Crystal; Space group; System; Theory; Remark; Result; experiment
Cs₂HgSiTe₄; I4̄2m; -; DFT-HSE06; -; "calculated minimum direct energy gap 1.97 eV; calculated band gap including spin-orbit coupling 1.37 eV; calculated lowest direct bandgap including spin-orbit interaction 1.90 eV"; -
CeHO₅S; P2₁/c; -; r²SCAN+U; -; C46 14.8 GPa; -
PZT 50/50; Pm; -; DFT-r2SCAN; -; "mean atoms-in-molecules (AIM) basin volume for Pb 20.5 Å^3; mean atoms-in-molecules (AIM) basin volume for Zr 10.1 Å^3; mean atoms-in-molecules (AIM) basin volume for Ti 7.2 Å^3; mean atoms-in-molecules (AIM) basin volume for O 13.2 Å^3"; -
BaCaNi2Si2; P4mm; Au substituting for Ni, 1 in 8; DFT-PBEsol; -; DOS near EF (about ±0.4 eV) 0.699 states/eV per atom; -
Co₄P₂Sc; P4₂/mnm; -; DFT-r2SCAN; -; "slope of ln(magnetic moment) vs. ln(volume) 2.42; hydrostatic bulk modulus 189 GPa"; -
scheelite-type strontium molybdate; I4₁/a; Nb atom occupying a Mo lattice site (Nb_Mo); DD-RSH-CAM; further charges may be stable; "ε(+1/0) − Ev 2.64 eV; Ec − ε(+1/0) 4.38 eV; ε(0/−1) − Ev 2.75 eV; Ec − ε(0/−1) 4.27 eV"; -
orthorhombic PtSi (100) deposited on tetragonal Pb₂ZrTiO₆ (110) [perovskite (100)]; -; -; r²SCAN+rVV10; -; "shortest distance across the interface 1.67 Å; potential step due to the interface dipole 1.90 eV"; -
Ag3TaS4; P-43m; -; r²SCAN+rVV10; -; "C11 56.5 GPa; C12 10.6 GPa; C44 6.0 GPa"; -
tetragonal sodium tetrahydroborate; P4₂/nmc; structure relaxed at the r²SCAN level; RPA; on PBEsol's orbitals, and not r²SCAN's; incompressibility 22 GPa; bulk modulus 22.2 GPa (tetragonal)
Au₂BaIn; P6₃/mmc; -; DFT-r2SCAN; -; "bare conduction-electron plasma energy Ep 5.25 eV; smallest principal Drude plasma energy ħω_p 2.62 eV; energy of the lowest-lying plasmon 8.00 eV; localised surface plasmon Q factor (−ε1/ε2) for 633 nm light 0.56; αs (opaque sample) 38 %; visible light transmittance of a 10 nm film 43 %"; -
CsF₇Pb₂; Cmmm; -; DFT-HSE06; -; calculated energy band gap 0.00 eV; -
Ti4V2C3; P31m; -; SevenNet-l3i5 (machine-learned potential); doubtful: the cell is unstable against strain in DFT; "G_VRH 79.10 GPa; isotropic Young's modulus in the Voigt–Reuss–Hill (VRH) scheme 206.1 GPa; C11 307.8 GPa; C12 104.5 GPa; C13 112.8 GPa; C33 290.2 GPa"; -
La2Pd6Si3; P-62m; -; DFT-r2SCAN; -; V/N 18.7 Å^3/atom; -
chromium antimony triselenide; P2₁/m; T = 300 K; r²SCAN+rVV10; -; "percentage ratio of third-order to harmonic forces under classical thermal sampling 18; % of heat-carrying phonon scattering from 4ph processes 4; coherence contribution to lattice thermal conductivity in percent 2"; -
ZnVAsO6; P-31c; -; DFT-r2SCAN; -; "C11 327 GPa; C12 179 GPa; C13 79.0 GPa; C33 202 GPa; C44 39.4 GPa; C15 -4.3 GPa"; -
Ba3Pd2Au4; C2/m; -; DFT-r2SCAN; -; "ħω_p 3.49 eV; root-mean-square Fermi velocity 6.28 ×10⁵ m/s; ρλ 26.6 ×10⁻¹⁶ Ω m²; min. plasma freq. 2.53 eV; largest principal plasma frequency 4.29 eV; best-axis ρλ 18.1 ×10⁻¹⁶ Ω m²"; -